Simulation summary

Task: estimate the HSE06+BSE result for normal spinel magnesium orthostannate.
Answer: index of refraction n at a wavelength of 589 nm accounting for electron-hole attraction 1.992

Q: What does G0W0+BSE give for monoclinic Sr2CdB2O6 (C2/m)?
A: The index of refraction n at a wavelength of 589 nm accounting for electron-hole attraction is 1.829.

Q: What does HSE06+BSE give for CaMgSn2O6 (R3)?
A: The index of refraction n at a wavelength of 589 nm accounting for electron-hole attraction is 2.033.

Q: What does HSE06+BSE give for orthorhombic zirconium orthogermanate (Cmmm) (-0.8% (010) biaxial strain)?
A: The index of refraction n at a wavelength of 589 nm accounting for electron-hole attraction is 2.125.

Q: What does HSE06+BSE give for SnSi3O8 (Cmmm)?
A: The index of refraction n at a wavelength of 589 nm accounting for electron-hole attraction is 1.843.

Experiment gives unstrained MgSe (rock salt, Fm-3m) a refractive index of 2.44 (at 589 nm).
Task: estimate the HSE06+BSE result for zinc-blende magnesium selenide ([001], [110] shear strain component = +3.38%).
Answer: index of refraction n at a wavelength of 589 nm accounting for electron-hole attraction 2.462

Task: estimate the HSE06+BSE result for Li4S3OH4 (Pm).
Answer: index of refraction n at a wavelength of 589 nm accounting for electron-hole attraction 1.997

Task: estimate the HSE06+BSE result for trigonal GaGeO3 (P-31m) (uniaxial strain ∥ [11-20]: -3.6%).
Answer: index of refraction n at a wavelength of 589 nm accounting for electron-hole attraction 1.960